crystal; space group; system; theory; calculated bandgap energy [eV]
Cl6CsSb; R-3, #148; (0001) plane strained biaxially by -1.2%; HSE06; 3.3